Calculations on orthorhombic Tl2SnTeSe5 (Cmc2_1) with r2SCAN+rVV10 yield a cohesive energy of 3.01 eV/atom, a density of 6.69 g/cm³ and a formation energy with spin-orbit coupling of -0.290 eV/atom.